compound & symmetry & functional & orbital moment of Cr with magnetisation in the [0.41 0.43 1] direction [Bohr magnetons] \\
\hline
Tl2SrCrCl6 & P-1 & r²SCAN+SOC & -0.031 \\